Simulation summary

## La4Cu3Bi8 in P-4m2
r2SCAN results
unit cell volume: 425.6 Å³
number of formula units Z: 1
volume per atom: 28.37 Å³